Computed values

Formula, Functional, Closest atomic contact across the interface [Å]
trigonal SiO2(10-10)/hexagonal LiO(0001), r2SCAN+rVV10, 1.60